Computed values

Formula	Space group	Functional	Number of electrons in occupied 3p states per K atom	Occupied K 3p band centre relative to the VBM [eV]	Number of electrons in occupied 3d states per Cu atom	Occupied Cu 3d band centre relative to the VBM [eV]	Number of electrons in occupied 5d states per Hg atom	Occupied Hg 5d band centre relative to the VBM [eV]
HgCuKBr4	P21/m	r2SCAN+rVV10	6.0	-13.12	9.7	-1.27	10	-6.42